First-principles data

Crystal, Symmetry, Functional, Remark, Result
Co2 Ni5 Rh4, P-1, r²SCAN, doubtful, volume of the conventional unit cell (11 atoms) 132.2 Å³
KInIBr2, P1, r²SCAN, -, volume of the conventional unit cell 390.1 Å³; number of atoms in the cell 10; volume per atom 39.01 Å³
Ir2 Sn4 Sr3, C2/m, r²SCAN, -, unit cell volume (Z = 2) 490.5 Å³
Ag3 Na1 S1 Se3 Zr1, R3m, MACE-MPA-0 (machine-learned potential), -, "unit cell volume (hexagonal axes, 27 atoms) 752.2 Å³; volume per atom 27.86 Å³"
Cu3 Se4 V1, I-42m, r²SCAN, -, volume of the unit cell 331.5 Å³; number of formula units Z 2; volume per atom 20.72 Å³
Ge2N2O, Cmc21, SevenNet-l3i5 (machine-learned potential), -, unit-cell volume (20 atoms) 284.0 Å³
R-Nb2O5, C2/m, r²SCAN, -, volume of the conventional unit cell 196.4 Å³; number of formula units Z 2
O7 Ta2 Th1, C2/m, r²SCAN, -, cell volume V (Z = 4) 500.0 Å³
Nb1 O10 Sb1 Ta2, Pm, PET-OMAD-S (machine-learned potential), -, unit-cell volume (Z = 1) 193.4 Å³
Ba3CrO6, Cmc21, r²SCAN, -, cell volume V 807.6 Å³; number of atoms in the cell 40; volume per atom 20.19 Å³
Zn5HgSe5Te, P3m1, LDA, -, cell volume (Z = 1) 284.8 Å³; volume per atom 23.73 Å³
H2 La1 Sc1 Si2, Amm2, r²SCAN, -, cell volume V 185.5 Å³; number of atoms in the cell 12
cubic ZrO2, Fm-3m, r2SCAN+SOC, -, cell volume 131.9 Å³; number of atoms in the cell 12
Pb16Ti15VO48, I4/mmm, r2SCANh, -, unit cell volume (Z = 2) 1936 Å³; volume per atom 12.10 Å³
Be1 Br4 Li2, I-42m, r²SCAN, -, cell volume (Z = 2) 368.3 Å³
Ca1 Pa1 S6 U1, P-31c, r2SCAN+rVV10, -, volume of the unit cell 480.1 Å³; number of atoms in the cell 18; volume per atom 26.67 Å³
As2 Be2 K1 Ni4, P4/mmm, PBEsol, -, unit cell volume 129.7 Å³; number of atoms in the cell 9
Ba1 O7 Si2 Zr1, C2, MACE-MPA-0 (machine-learned potential), -, unit-cell volume 308.3 Å³; number of atoms in the cell 22; volume per atom 14.01 Å³
Cu1 Mg15 Ni16 O32, I4/mmm, HSE06, -, volume of the conventional unit cell 1171 Å³; number of formula units Z 2
C12H4Br4O2, P21/c, HSE06+D3(BJ), -, unit-cell volume (44 atoms) 635.6 Å³
CaLuMn4Si4, P4/mmm, r²SCAN, -, unit cell volume 167.8 Å³; number of atoms in the cell 10
Co1 Ni1 Sn2 Sr1, P4/nmm, PET-OMat-S (machine-learned potential), -, unit-cell volume (10 atoms) 210.2 Å³
Ge2 Sb1 Te4, C2/m, r²SCAN, -, unit cell volume (14 atoms) 432.2 Å³
Sn3 Y5, P63/mcm, optB86b-vdW, -, unit-cell volume 447.4 Å³; number of atoms in the cell 16
H4 N4 Tc1 V1, Pm, r2SCAN+rVV10, -, cell volume (10 atoms) 77.70 Å³
Mo1 W1, Cmmm, EAM (force field), -, unit cell volume 63.38 Å³; number of formula units Z 2; volume per atom 15.84 Å³
O1 Pb1, Pnma, r²SCAN, -, conventional cell volume 160.6 Å³; number of formula units Z 4
Cs2Te, Pnma, optB86b-vdW, -, cell volume V 583.9 Å³; number of formula units Z 4; volume per atom 48.66 Å³
Ge4 Sc1 Ta1, F222, PBE, -, conventional cell volume (Z = 4) 413.6 Å³
Be2 Co1 Ho1 Ni2, Cmmm, r²SCAN, -, unit cell volume (12 atoms) 143.9 Å³
Ba1 Pt1 Si3, I4mm, rMS-RPBEl, -, cell volume (Z = 2) 195.4 Å³; volume per atom 19.54 Å³
Ag1 Al2 Cu3 Pt2, R3m, SG4, -, "cell volume V (hexagonal axes, Z = 3) 324.1 Å³"